{"compound": "Ho4RhCd", "space_group": "#216", "method": "r2SCAN meta-GGA", "mean Bader effective charge QB of Ho [e]": 0.97, "mean Bader effective charge QB of Rh [e]": -2.44, "mean Bader effective charge QB of Cd [e]": -1.41}
{"compound": "cubic perovskite cesium calcium bromide", "system": "under uniaxial strain of +0.5% in the [001] direction", "method": "CHGNet 0.3.0 (machine-learned potential)", "ΔE vs. the undeformed cell [meV/atom]": 0.093, "σ_uniaxial (tensile > 0) [GPa]": 0.150}
{"compound": "V3C", "space_group": "#63", "method": "r2SCAN meta-GGA", "elastic stiffness constant C11 [GPa]": 479, "elastic stiffness constant C12 [GPa]": 132, "elastic stiffness constant C13 [GPa]": 171, "elastic stiffness constant C22 [GPa]": 412, "elastic stiffness constant C23 [GPa]": 194, "elastic stiffness constant C33 [GPa]": 457}
{"compound": "Zr3InN", "space_group": "#167", "method": "r2SCAN meta-GGA", "magnitude of CQ(In) [MHz]": 72.3, "highest In NQR frequency [MHz]": 12.1, "principal EFG component Vzz at the N site [×10²¹ V/m²]": 0.32, "nitrogen electric field gradient (EFG) asymmetry parameter": 0.00, "magnitude of CQ(N) [MHz]": 0.156, "highest N NQR frequency [MHz]": 0.117}
{"compound": "V3GeN2", "space_group": "#194", "system": "same cell size and shape as Ti3GeN2", "method": "PBEsol+DMFT", "maximum dynamically screened moment of a d shell in the paramagnetic state [μB]": 0.809, "largest instantaneous d-shell magnetic moment [μB]": 1.960, "m*/m_band": 1.761}
{"compound": "Sr3Sn2As4", "space_group": "#15", "method": "r²SCAN+rVV10", "elastic stiffness constant C44 [GPa]": 19.7, "elastic stiffness constant C55 [GPa]": 20.2, "elastic stiffness constant C66 [GPa]": 35.2, "elastic stiffness constant C15 [GPa]": 3.6, "elastic stiffness constant C25 [GPa]": -0.6, "elastic stiffness constant C35 [GPa]": 2.5}
{"compound": "CuSbSe2", "space_group": "Pm", "method": "r²SCAN+rVV10", "calculated band-gap energy [eV]": 0.00, "observed": "CuSbSe2 (Pnma): band gap = 1.09 eV (approximate value)"}
{"compound": "CaRhO", "space_group": "#131", "method": "DFT-LDA", "average DOS within approximately ±0.2 eV of the Fermi level [states/eV per atom]": 0.855}
{"compound": "Hf3NbO(111) surface", "space_group": "#221", "system": "O-terminated, with Hf3Nb beneath", "method": "r2SCAN meta-GGA", "vacuum work function [eV]": 4.18}
{"compound": "Y6Ag5In", "space_group": "Cmmm", "method": "r2SCAN meta-GGA", "shear elastic modulus [GPa]": 29.6, "Young's modulus [GPa]": 77.8, "Poisson's coefficient ν": 0.32, "crystallographic density Dx [g/cm3]": 6.75, "B [GPa]": 70.2, "Ranganathan–Ostoja-Starzewski anisotropy index": 0.35}
{"compound": "GeSi2O6", "space_group": "#15", "system": "vanadium atom occupying a Ge lattice site, 1 in every 4 substituted", "method": "r²SCAN+D3(BJ)", "total magnetization of the cell [μB]": 1, "max. atomic spin moment ms [μB]": 0.805}
{"compound": "GeSi7C8", "space_group": "P-4m2", "system": "(100) surface", "method": "r2SCAN meta-GGA", "surface formation energy [J m-2]": 3.11}
{"compound": "Zr5Si3(10-10) on top of InGaN2(010) [wurtzite (10-10)]", "method": "r²SCAN+rVV10 with HSE06 band edges", "remark": "this method failed a lab check: a barrier's change between two metals on one substrate", "n-SBH [eV]": -0.201, "p-SBH [eV]": 1.80}
{"compound": "Pd4CuSb", "space_group": "#12", "method": "r2SCAN meta-GGA", "heat of formation [eV atom⁻¹]": -0.27}
{"compound": "LaFeB", "space_group": "#129", "method": "r²SCAN+rVV10", "NN Fe–B separation [Å]": 2.09, "NN La–B separation [Å]": 2.86}
{"compound": "lanthanum diarsenide (LaAs2)", "space_group": "#141", "method": "r2SCAN meta-GGA", "real part of the dielectric constant at a wavelength of 633 nm": 0.43, "ε2 at 633 nm": 11}